Q: What does r2SCAN+rVV10 give for the (11-20) surface of AlSiCN (space group P3m1)?
A: The surface energy is 2.87 J/m2.

Q: What does r2SCAN give for Sc2RuP (space group Amm2)?
A: The interband ε2 (0.5 eV) is 43, the interband ε2 (0.75 eV) is 38, the interband ε2 (1 eV) is 34, the interband ε2 (1.25 eV) is 27, the interband ε2 (1.5 eV) is 26 and the interband ε2 (2 eV) is 25.

Task: estimate the r2SCAN result for CoGaGe2 (space group #164).
Answer: volume 16.7 Å³/atom

Task: estimate the r2SCAN result for Zn2P4O12·8H2O (space group P-1).
Answer: elastic constant (C11) 74.6 GPa, elastic constant (C12) 27.7 GPa, elastic constant (C13) 20.8 GPa, elastic constant (C22) 59.1 GPa, elastic constant (C23) 33.3 GPa and elastic constant (C33) 55.2 GPa

Task: estimate the r2SCAN result for Li3Nd2(BO3)3 (space group #14).
Answer: elastic constant (C11) 144 GPa, elastic constant (C12) 74.9 GPa, elastic constant (C13) 55.6 GPa, elastic constant (C22) 180 GPa, elastic constant (C23) 117 GPa and elastic constant (C33) 212 GPa

Task: estimate the r2SCAN result for Cr2IrAl2B2 (space group #65).
Answer: quadrupole coupling size (Al) 1.47 MHz, highest NQR line (Al) 0.425 MHz, field gradient Vzz (B) 0.34 ×10²¹ V/m², quadrupole coupling size (B) 0.331 MHz and highest NQR line (B) 0.167 MHz

Task: estimate the r2SCAN result for CaMg6Si2 (space group #123).
Answer: colour CIELAB (L*) 86, colour CIELAB (a*) -2, colour CIELAB (b*) 0.00 and colour CIELAB (C*) 2

Task: estimate the HSE06 result for KMnBr2Cl (space group P4/mmm).
Answer: sizes of the largest moments within atomic spheres (Mn) 4.42 μB

Q: What does r2SCAN give for the SrZn5 (10-10) surface (space group #191) (top layer Zn, then 2 Zn)?
A: The work function is 4.13 eV.

Q: What does r2SCAN+D3(BJ) give for MgCdScN (space group #13) (2:2 superlattice)?
A: The formation energy is -0.07 eV/atom.

Q: What does r2SCAN give for ScCr2GeS6 (space group #146)?
A: The electrons per atom (filled shells, Sc 3d) is 1.6, the electrons per atom (filled shells, Cr 3d) is 4.7, the band centre from the Fermi level (filled shells, Cr 3d) is -3.15 eV, the electrons per atom (filled shells, Ge 4s) is 1.6, the band centre from the Fermi level (filled shells, Ge 4s) is -8.22 eV and the electrons per atom (filled shells, Ge 4p) is 2.0.

Task: estimate the r2SCAN result for Sc4N3 (space group #166).
Answer: shear modulus 88 GPa and Young's modulus 220 GPa

Q: What does r2SCAN give for the neutral point defect V_{Ba} in Ba21Al40 (space group #157) (Wyckoff 3c, x = 0.33, y = 0, z = 0.32, barium-rich)?
A: The formation energy is 1.71 eV.

Task: estimate the r2SCAN result for the (10-2) face of KNb3O8 (potassium triniobate) (space group #14).
Answer: surface energy 0.61 J/m2

Task: estimate the r2SCAN result for Sc3ZrSn2N2 (space group #156).
Answer: field gradient Vzz (Zr) 2.43 ×10²¹ V/m², field gradient's asymmetry (Zr) 0.00, quadrupole coupling size (Zr) 10.4 MHz and highest NQR line (Zr) 3.11 MHz

Q: What does r2SCAN give for ZrTiZn2 (space group P4/mmm)?
A: The absorption of a small sphere in water (400 to 700 nm) is 15 μm²/μm³ and the absorption of a small sphere in water (700 to 1350 nm) is 4.2 μm²/μm³.